Simulation summary

With MACE-MPA-0 (machine-learned potential), we obtain for Co2HfSi2 [No. 139] a unit-cell volume of 134.9 Å³ and a number of formula units Z of 2.

Calculations on Sr2LaGaS5 [No. 62] with r2SCAN meta-GGA yield a unit-cell volume (36 atoms) of 884.9 Å³.

With r2SCAN+D3(BJ)+SOC, we obtain for NbRu3Ge2 [No. 123] a unit-cell volume (6 atoms) of 84.64 Å³ and a volume per atom of 14.11 Å³.

Calculations on Li3MgHf8Zr4N16 [I4/mmm] with r2SCAN meta-GGA yield a unit-cell volume of 719.4 Å³ and a number of formula units Z of 2.

With r2SCAN meta-GGA, we obtain for Li2PaUO6 [No. 148] a unit-cell volume (hexagonal axes, 30 atoms) of 390.0 Å³.

With PET-OMat-S (machine-learned potential), we obtain for SiSn [No. 186] a unit-cell volume of 223.8 Å³ and a number of atoms in the cell of 8.

Calculations on B2 TiPt [No. 221] with r2SCAN-L yield a unit-cell volume of 31.96 Å³ and a number of formula units Z of 1.

Calculations on ZrAuIn [F-43m] with r2SCAN meta-GGA yield a unit-cell volume of 270.5 Å³, a number of atoms in the cell of 12 and a volume per atom of 22.54 Å³.

With r2SCAN+rVV10, we obtain for L12 La3In [Pm-3m] a unit-cell volume of 128.0 Å³ and a number of formula units Z of 1.

Calculations on MgCdZn5O7 [R3m] with r2SCAN+D3(BJ) yield a unit-cell volume (hexagonal axes, Z = 3) of 513.9 Å³.

Calculations on PtTl4 [Im-3m] with PET-OMat-S (machine-learned potential) yield a unit-cell volume (10 atoms) of 306.7 Å³.

Calculations on Pu3Zn22 [No. 141] with r2SCAN meta-GGA yield a unit-cell volume of 1601 Å³, a number of formula units Z of 4 and a volume per atom of 16.01 Å³.

With r2SCAN meta-GGA, we obtain for Na2Tm2US6 [C2/m] a unit-cell volume (22 atoms) of 538.8 Å³.

Calculations on Pt2Pb [No. 139] with r2SCAN+rVV10 yield a unit-cell volume (6 atoms) of 122.0 Å³.

With r2SCAN meta-GGA, we obtain for LiPdBe [P4mm] a unit-cell volume (Z = 2) of 78.18 Å³.

Calculations on gallium monophosphide [No. 136] with DFT (PBEsol) yield a unit-cell volume of 169.6 Å³ and a number of atoms in the cell of 8.

With DFT (PBEsol), we obtain for Sn2Pb2Se3Te [No. 123] a unit-cell volume of 230.4 Å³ and a number of formula units Z of 1.

Calculations on SrCo2TeO6 [No. 163] with r2SCAN+U yield a unit-cell volume (20 atoms) of 278.4 Å³.

Calculations on InSbTe4 [No. 12] with HSE06+D3 yield a unit-cell volume (12 atoms) of 352.0 Å³.

Calculations on Cd3ZnSe4 [No. 65] with PET-MAD-S 1.6 (machine-learned potential) yield a unit-cell volume of 356.4 Å³, a number of formula units Z of 2 and a volume per atom of 22.28 Å³.

With r2SCAN+rVV10, we obtain for LaCo4Sn3Sb9 [No. 146] a unit-cell volume (hexagonal axes) of 1125 Å³ and a number of atoms in the cell of 51.

Calculations on Y2ScAg3 [No. 123] with PET-OMAD-S (machine-learned potential) yield a unit-cell volume (6 atoms) of 130.3 Å³ and a volume per atom of 21.71 Å³.

Calculations on Ba3CoFeO7 [No. 8] with r2SCAN+U yield a unit-cell volume of 401.3 Å³ and a number of formula units Z of 2.

Calculations on Cs2AgAsSe4 [Fddd] with r2SCAN+rVV10 yield a unit-cell volume (64 atoms) of 2195 Å³.

Calculations on LaMnPb [No. 129] with TM (remark: not the ground state) yield a unit-cell volume (Z = 2) of 157.5 Å³ and a volume per atom of 26.25 Å³.

Calculations on Mg2Zn2CdS5 [No. 8] with r2SCAN meta-GGA yield a unit-cell volume of 437.3 Å³, a number of formula units Z of 2 and a volume per atom of 21.87 Å³.

With rev-vdW-DF2, we obtain for Tl4PbTe3 [I4/mcm] a unit-cell volume of 1048 Å³ and a number of atoms in the cell of 32.

Calculations on Be5Sc [No. 191] with rSCAN yield a unit-cell volume (Z = 1) of 62.26 Å³.

With SevenNet-l3i5 (machine-learned potential), we obtain for Pb2Ga2Te5 [No. 8] a unit-cell volume (Z = 2) of 651.3 Å³ and a volume per atom of 36.19 Å³.

Calculations on Ag3POS3 [No. 8] with HSE06 hybrid DFT yield a unit-cell volume (16 atoms) of 334.9 Å³.

With HSE06 hybrid DFT, we obtain for KBiO2 [No. 15] a unit-cell volume (Z = 4) of 315.9 Å³.

Calculations on NaTiHfTe4 [Cm] with r2SCAN meta-GGA yield a unit-cell volume (Z = 2) of 436.1 Å³.